First-principles data

| compound | space group | theory | remark | result |
|---|---|---|---|---|
| TlAgZn7Be7S16 | P1, triclinic | r2SCANh | - | unit cell volume 567.7 Å³; number of formula units Z 1 |
| Co2IrAl3 | P4/mmm, tetragonal | LDA | - | unit-cell volume 70.43 Å³; number of formula units Z 1; volume per atom 11.74 Å³ |
| KNaAl2Te4 | I422, tetragonal | PBEsol | - | volume of the conventional unit cell 473.3 Å³; number of formula units Z 2; volume per atom 29.58 Å³ |
| In2GaAlAs4 | R3m, rhombohedral | PBEsol | - | unit cell volume (hexagonal axes) 611.5 Å³; number of formula units Z 3 |
| TiW | Cmmm, orthorhombic | r2SCAN | - | volume of the unit cell 64.02 Å³; number of formula units Z 2; volume per atom 16.01 Å³ |
| TlPb3Se3F | P3m1, trigonal | r2SCAN+rVV10 | - | unit cell volume 215.5 Å³; number of formula units Z 1; volume per atom 26.94 Å³ |
| Tc3N | P6_3/mmc, hexagonal | r2SCAN | - | unit cell volume 95.28 Å³; number of formula units Z 2; volume per atom 11.91 Å³ |
| Pb3C5 | P3m1, trigonal | PBE | - | cell volume V 129.4 Å³; number of formula units Z 1; volume per atom 16.17 Å³ |
| strontium gallium tantalate | I4/m, tetragonal | LDA | - | cell volume (Z = 2) 238.6 Å³ |
| KAg3ZrSeS3 | R3m, rhombohedral | PBEsol | - | unit-cell volume (hexagonal axes, 27 atoms) 699.3 Å³ |
| In4STe5 | C2/m, monoclinic | r2SCAN | doubtful: this method may have relaxed the cell to another structure than the given one | unit-cell volume 628.2 Å³; number of formula units Z 2 |
| BaHfPb2O6 | P4mm, tetragonal | HSE06 | - | volume of the conventional unit cell 149.3 Å³; number of atoms in the cell 10; volume per atom 14.93 Å³ |
| Al2TeO6 | R3 | r2SCAN | - | unit cell volume (hexagonal axes, 27 atoms) 276.8 Å³; volume per atom 10.25 Å³ |
| Zr3VCN | Imm2, orthorhombic | MACE-MPA-0 (machine-learned potential) | - | volume of the conventional unit cell (12 atoms) 184.9 Å³ |
| SrMgCu2As2 | P-3m1, trigonal | r2SCAN | - | unit cell volume 114.6 Å³; number of formula units Z 1 |
| Ag8Ga3 | C2/m | PBEsol | - | volume of the conventional unit cell 360.2 Å³; number of formula units Z 2 |
| PtAgCuAl | Pmmm, orthorhombic | PBEsol | - | unit cell volume (4 atoms) 56.98 Å³; volume per atom 14.24 Å³ |
| AlSiGeTaO8 | I-4m2, tetragonal | PET-OMat-S (machine-learned potential) | - | unit cell volume (Z = 2) 247.8 Å³ |
| ZrTaSi | P4/nmm | TM | - | conventional cell volume (6 atoms) 107.5 Å³ |
| Cu3Ni4Ge2 | P-3m1 | PBEsol | - | unit cell volume (Z = 1) 102.0 Å³ |
| YInSe2 | R-3m | r2SCAN+rVV10 | - | volume of the conventional unit cell (hexagonal axes, Z = 3) 337.1 Å³ |
| Zr5SiSn3 | P6_3/mcm, hexagonal | PBEsol | - | conventional cell volume (Z = 2) 372.0 Å³ |
| KAl2TaO6 | P4mm | RPBE | - | cell volume 120.6 Å³; number of atoms in the cell 10; volume per atom 12.06 Å³ |
| MgCdZnSnS4 | I-4, tetragonal | PET-OMAD-S (machine-learned potential) | - | unit-cell volume (Z = 2) 389.2 Å³ |